DFT results

tetragonal Au₃CuGa₄Sr₂ (P-4m2, no. 115)
functional: r2SCAN
optical absorption per unit volume of a small spherical particle in water between 400 and 700 nm: 24 μm²/μm³
optical absorption per unit volume of a small spherical particle in water between 700 and 1350 nm: 5.0 μm²/μm³

Sr2MgPd3Al4 (P-4m2)
functional: r2SCAN
optical absorption per unit volume of a small spherical particle in water between 400 and 700 nm: 39 μm²/μm³
optical absorption per unit volume of a small spherical particle in water between 700 and 1350 nm: 3.3 μm²/μm³

orthorhombic FeNbNiRu (Pmmm, no. 47)
functional: r2SCAN
optical absorption per unit volume of a small spherical particle in water between 400 and 700 nm: 7.9 μm²/μm³
optical absorption per unit volume of a small spherical particle in water between 700 and 1350 nm: 2.8 μm²/μm³

rhombohedral Fe₄GaV₃ (R-3m, no. 166)
functional: r2SCAN
optical absorption per unit volume of a small spherical particle in water between 400 and 700 nm: 11 μm²/μm³
optical absorption per unit volume of a small spherical particle in water between 700 and 1350 nm: 4.6 μm²/μm³

orthorhombic Au₂GaMg₃ (Immm, no. 71)
functional: r2SCAN
optical absorption per unit volume of a small spherical particle in water between 400 and 700 nm: 13 μm²/μm³
optical absorption per unit volume of a small spherical particle in water between 700 and 1350 nm: 2.3 μm²/μm³

cubic HfNi₄Zr (F-43m, no. 216)
functional: r2SCAN
optical absorption per unit volume of a small spherical particle in water between 400 and 700 nm: 14 μm²/μm³
optical absorption per unit volume of a small spherical particle in water between 700 and 1350 nm: 2.5 μm²/μm³

Na3Ba7Pd2 (Cmmm)
functional: r2SCAN
optical absorption per unit volume of a small spherical particle in water between 400 and 700 nm: 51 μm²/μm³
optical absorption per unit volume of a small spherical particle in water between 700 and 1350 nm: 9.7 μm²/μm³

Fe2VSi (Fm-3m)
functional: r2SCAN
optical absorption per unit volume of a small spherical particle in water between 400 and 700 nm: 7.4 μm²/μm³
optical absorption per unit volume of a small spherical particle in water between 700 and 1350 nm: 3.2 μm²/μm³